Simulation summary

| compound | space group | method | result |
|---|---|---|---|
| CaCd₃F₈ | Pm3̄m | WC | cell volume V 157.8 Å³; number of formula units Z 1; volume per atom 13.15 Å³ |
| SnGe2SiO8 | P2/m | PBEsol | cell volume V 116.1 Å³; number of formula units Z 1 |
| MgHN | Ama2 | PET-OMat-S+D3(BJ) (machine-learned potential) | cell volume V (12 atoms) 112.9 Å³; volume per atom 9.409 Å³ |
| calcium nitride (Ca₃N₂) | C2/m | r2SCAN | cell volume V (40 atoms) 756.8 Å³; volume per atom 18.92 Å³ |